Formula  Symmetry  Method  Result
Nb2WMo2  R-3m  r2SCAN meta-GGA  conventional cell volume (hexagonal axes, 15 atoms) 248.5 Å³
Ca2Lu2Si2O9  P21/c  r2SCAN meta-GGA  conventional cell volume 787.2 Å³; number of formula units Z 4
UTc2Al  Fm-3m  DFT (PBE)  conventional cell volume 269.8 Å³; number of atoms in the cell 16
Ag3BiO3  I41  r2SCAN meta-GGA  conventional cell volume 1790 Å³; number of atoms in the cell 112
CaB2S4  Cccm  LAK  conventional cell volume (Z = 4) 512.7 Å³
brownmillerite-type Sr2In2O5  -  r2SCAN+rVV10  conventional cell volume 555.5 Å³; number of formula units Z 4
double perovskite NaBa2O6I  -  DFT (PBEsol)  conventional cell volume 573.4 Å³; number of atoms in the cell 40
Sr5Se2S2Te  Immm  r2SCAN meta-GGA  conventional cell volume 620.1 Å³; number of formula units Z 2; volume per atom 31.01 Å³